Computed values

Crystal & Space group & Case & Functional & Remark & Result \\
\hline
Pa$_2$N$_3$H & C2/m, monoclinic & - & r2SCAN & - & EFG tensor eigenvalue V$_{zz}$ for H -0.066 ×10²¹ V/m²; H-site field-gradient asymmetry parameter 0.50; absolute value of eQV_zz/h at the hydrogen nucleus 0.0046 MHz; highest NQR transition frequency for H 0.004 MHz \\
AgNbSe3 & Cmcm & - & PBEsol & without LO-TO splitting & highest optical phonon frequency at Γ 269 cm^-1 \\
Ba9Ge4O & I4/m & holes & r2SCAN + spin-orbit coupling & The undoped crystal's own electrons and holes change the coefficient by 10 μV/K or more up to 10¹⁸ per cm³ at 300 K, up to 10²⁰ at 600 K and up to 10²⁰ at 900 K, and the second set's often at heavier doping and lower temperature too. Those values, of which some even have their sign reversed, hang on the gap, and on giving electrons and holes the same relaxation time. r2SCAN usually makes a gap too narrow. HSE06 gives these bands a gap of 0.39 eV & absolute Seebeck coefficient S(T = 600 K) at doping level N = 1e+18 cm⁻³ -190 μV K⁻¹; absolute Seebeck coefficient S(T = 600 K) at doping level N = 1e+19 cm⁻³ 83 μV K⁻¹; absolute Seebeck coefficient S(T = 600 K) at doping level N = 1e+20 cm⁻³ 302 μV K⁻¹; absolute Seebeck coefficient S(T = 600 K) at doping level N = 1e+21 cm⁻³ 134 μV K⁻¹ \\
Ga$_3$CuAs$_2$Te$_2$ & P$\bar{4}$m2, tetragonal & carbon on the arsenic site, in the growth regime where the defect forms most readily & r2SCAN+rVV10 with HSE06 band edges & - & formation energy at the VBM for charge state 0 2.20 eV; formation energy at the VBM for charge state -1 2.23 eV \\
Tl3La2US6 & C2/m & - & r2SCAN+rVV10 shifted to the HSE06 gap & - & calculated energy difference ΔE (absorption onset minus band gap) 0.07 eV; optical absorption edge at 10 μm⁻¹ (direct transitions only) 1.62 eV; coefficient of direct absorption for 589 nm light 12 per μm; photovoltaic efficiency limit of a 0.5 μm film from direct optical transitions 29.4 % \\
AgAuTeSe3 & P21/m & Cl on Se's site, site 2e at 0.4 0.25 0.35 & r2SCAN+rVV10 with HSE06 band edges & further charges may be stable & trap level E$_t$ − E$_v$ (+/0) 0.20 eV; trap depth E$_c$ − E$_t$ (+/0) 0.02 eV \\
famatinite-type Cu$_3$SbSe$_4$ & - & - & rVV10 & - & bulk modulus B$_0$ 59 GPa \\
HgMg$_2$S$_3$ & Fdd2, orthorhombic & magnesium vacancy, 8a site (0, 0, 0), most favorable growth conditions for the defect & r2SCAN with HSE06 band edges & further charges may be stable & defect formation energy E^f for a mid-gap Fermi level 2.03 eV \\
AgAuCaBa & F$\bar{4}$3m, cubic & - & PET-OMat-S (machine-learned potential) & - & average volume per atom 29.8 Å³ per atom \\
Mo (110)/LiTaO$_3$ (10$\bar{1}$0) stack & - & - & r2SCAN+rVV10 with HSE06 band edges & - & electron barrier height 0.931 eV \\
ReH7C2O5 & P-1 & - & r2SCAN+rVV10 & - & bulk modulus B$_0$ 20 GPa \\
SrPd$_2$ (110) covered by Nb$_5$B$_6$ (010) & - & - & r2SCAN+rVV10 & - & work of separation (WoS) 3.20 J/m²; d$_{min}$ (film–substrate) 2.52 Å; work function of the film minus that of the substrate 0.65 eV \\
Ni$_{10}$YLa & Pmmm, orthorhombic & - & r2SCAN & - & elastic shear modulus 69.3 GPa; Young's modulus of elasticity 181 GPa; Poisson's ratio 0.31; density 8.28 g/cc; K 154 GPa; universal elastic anisotropy index 0.16 \\
Pd$_{12}$Cr$_3$Ti & P4/mmm, tetragonal & - & r2SCAN & - & average volume per atom 14.8 Å³ per atom \\
ZnAgCa$_2$N & P2$_1$/m, monoclinic & - & r2SCAN & - & real permittivity ε′ at 633 nm 0.70; imaginary part of the relative permittivity at 633 nm 8.5 \\
ZnRh$_5$Sc$_4$ & P4/mmm, tetragonal & - & r2SCAN & - & n(Sc 3d) per atom summed over filled states 1.8; Sc 3d-band center vs. E$_F$ (occupied states) -2.55 eV; n(Rh 4d) per atom summed over filled states 8.5; Rh 4d-band center vs. E$_F$ (occupied states) -2.65 eV; n(Zn 3d) per atom summed over filled states 10; Zn 3d-band center vs. E$_F$ (occupied states) -7.06 eV \\
ScB$_4$ & P4/mbm, tetragonal & - & r2SCAN & - & ω$_{max}$ 1371 cm^-1; average phonon wavenumber 582 cm^-1; Debye temperature from the first moment of the phonon density of states 1116 K; widest gap in the phonon density of states 155 cm^-1; zero-point energy correction 108.2 meV per atom; constant-volume specific heat (Cv, 298 K) 0.803 J/(g K) \\
L12 Cu$_3$Pd & - & at 3 GPa & PBEsol & - & mean density of states in a window of roughly ±0.2 eV centred on E$_F$ 0.379 states/eV per atom; avg. Fermi velocity v$_F$ 6.971 10⁵ m/s \\
ZnPdZr$_2$ & P4/mmm, tetragonal & - & r2SCAN & - & 400–700 nm absorption cross section per volume of a sphere in water in the small-particle limit 21 μm²/μm³; 700–1350 nm absorption cross section per volume of a sphere in water in the small-particle limit 5.3 μm²/μm³ \\
Ga$_2$MgSiN$_4$ & I$\bar{4}$2m, tetragonal & - & HSE06+D3 & - & formation energy from the elements -0.99 eV/atom \\
Nd$_2$O$_4$ & C2/m, monoclinic & - & r2SCAN & - & elastic tensor component C$_{44}$ 64.2 GPa; elastic tensor component C$_{55}$ 79.2 GPa; elastic tensor component C$_{66}$ 68.1 GPa; elastic tensor component C$_{15}$ -12.2 GPa; elastic tensor component C$_{25}$ 7.2 GPa; elastic tensor component C$_{35}$ 22.1 GPa \\
La4CeN5 & I4 & - & r2SCAN & - & mean imaginary part of the interband dielectric function from 800 to 2500 nm 5.7 \\
PtY$_8$As$_3$Se$_4$ & R$\bar{3}$m, rhombohedral & - & r2SCAN & - & ω$_p$ 2.22 eV; root-mean-square Fermi velocity 3.03 ×10⁵ m/s; λ × ρ$_0$ 34.4 ×10⁻¹⁶ Ω m²; lowest free-carrier plasma energy 2.20 eV; maximum plasma energy ħω_p 2.26 eV; ρλ along the most favorable axis 33.8 ×10⁻¹⁶ Ω m² \\
CdLaCsCl$_6$ & P312, trigonal & - & HSE06 & - & formation energy from the elements -2.04 eV/atom \\